With DFT-LDA, we obtain for HfPtVS6 (P-31m) (remark: another spin order may be lower) a magnetic moment of 1.00 μB/formula unit.
Calculations on Zn3Se2S (Cc) with r2SCAN meta-GGA yield a magnetic moment of 0.00 μB/formula unit.
With DFT (PBE), we obtain for MnIn3As4 (P-43m) a magnetic moment of 4.0 μB/formula unit.
Calculations on Li3NpS4 (C2/c) with HISS (remark: another spin order may be lower) yield a magnetic moment of 2.0 μB/formula unit.
Calculations on CaBiZnO2(PO4) (Pnma) with r2SCAN meta-GGA yield a magnetic moment of 0.00 μB/formula unit.
Calculations on Rb2KBi3O9 (P4/mmm) with r2SCAN meta-GGA yield a magnetic moment of 0.00 μB/formula unit.
With OFR2, we obtain for FeCo2Ge2 (Pmma) a magnetic moment of 2.78 μB/formula unit.
Calculations on VNbO4 (Cmm2) with HISS (remark: other calculations of this phase find no net moment) yield a magnetic moment of 2.00 μB/formula unit.